{"compound": "Hf2N2S(0001)", "space_group": "No. 164", "method": "r2SCAN+rVV10", "surface energy [J/m²]": 1.38}
{"compound": "SrMnGeO5", "space_group": "No. 78", "method": "r2SCAN+U", "remark": "the magnetic order is undecided", "magnetization M [μB/atom]": 0.38}
{"compound": "Tl2MnTi2Se6", "space_group": "No. 12", "method": "r2SCAN+rVV10", "hull distance [meV per atom]": 22, "cohesive energy per atom [eV per atom]": 4.10, "ρ_calc [g/cc]": 6.22, "ΔH_f (incl. SOC) [eV per atom]": -0.964}
{"compound": "MoRh6Zn", "space_group": "P4/mmm", "method": "r2SCAN meta-GGA", "free-carrier plasma frequency [eV]": 4.88, "root mean square (RMS) electron velocity on the Fermi surface [×10⁵ m/s]": 3.97, "resistivity–mean free path product (ρλ) [×10⁻¹⁶ Ω m²]": 9.20, "minimum plasma frequency [eV]": 4.00, "max. plasma freq. [eV]": 5.26, "resistivity–mean free path product along the best axis [×10⁻¹⁶ Ω m²]": 7.80}
{"compound": "sillenite-type Bi12GeO20", "system": "Bi interstitial (Bi_i), in the growth that favours it most", "method": "r2SCAN with HSE06 band edges", "remark": "further charges may be stable", "defect formation energy E^f for a mid-gap Fermi level [eV]": 2.19}
{"compound": "Ca2Pd3AgSb4", "space_group": "No. 115", "method": "r2SCAN meta-GGA", "density of electronic states at ε_F [per eV per atom]": 0.31}
{"compound": "YNbO4", "space_group": "No. 13", "method": "DFT (PBEsol)", "formation energy [eV per atom]": -3.30}
{"compound": "Fe4Co3Ir", "space_group": "No. 123", "method": "r2SCAN meta-GGA", "D(E_F) with spin-orbit interaction [per eV per atom]": 0.44, "atomization energy per atom with SOC [eV per atom]": 5.04}